HISS predicts that SrLaRu2Ge2 in P4mm has a unit cell volume (6 atoms) of 137.2 Å³.
r2SCAN gives CuFe₃O₁₂Sr₄ in Im3̄m a unit cell volume (Z = 2) of 446.4 Å³.
r2SCAN predicts that GeSi₃Ti₂ in C222 has a unit cell volume of 347.1 Å³, a number of formula units Z of 4 and a volume per atom of 14.46 Å³.
r2SCAN gives Al₆NbZr in P4/mmm a unit cell volume (Z = 1) of 132.7 Å³.